DFT results

Crystal & Symmetry & Method & K$_0$ [GPa] \\
\hline
Al2 Ge1 Ni1 O6 & P-3m1 & r²SCAN+U & 191 \\
B2 Co2 Fe1 & P4/mbm & PBEsol & 290 \\
Ba2MgIn3Sn4 & P-4m2 & r2SCAN & 41 \\
In4 Sn2 Sr3 & C2/m & r2SCAN & 36 \\
Bi1 Ca1 N1 & Pmmn & PET-OMAD-S (machine-learned potential) & 53 \\
K2ZrSi3O9·H2O & P212121 & r2SCAN & 47 \\
Al6 Ga2 Mg1 & C2/m & r2SCAN & 76 \\
Ba2 S1 Se2 & P-1 & PET-OMat-S (machine-learned potential) & 35 \\
Ir1 Mn3 Rh2 Sn3 Ti3 & Imm2 & PET-OMat-S (machine-learned potential) & 185 \\
Ga3 Pt1 V12 & Pmmm & r2SCAN & 164 \\
Cu1 Pd4 Zn5 & P4/mmm & r2SCAN & 155 \\
Mo1 N12 Sc2 Zr9 & C2/m & PBEsol & 265 \\